Calculated properties

Compound & Space group & Theory & Result \\
\hline
YRh3Ga2 & Imma & r²SCAN+rVV10 & unit cell volume 398.9 Å³; number of formula units Z 4 \\
In5N2As3 & I-4m2, tetragonal & HSE06 & unit cell volume (20 atoms) 446.7 Å³ \\
LaY3Hf2Ta2N10 & Amm2, orthorhombic & r2SCAN & unit cell volume (Z = 2) 472.3 Å³ \\
HfTaN2 & R-3m, rhombohedral & r2SCAN & unit cell volume (hexagonal axes, 12 atoms) 132.8 Å³ \\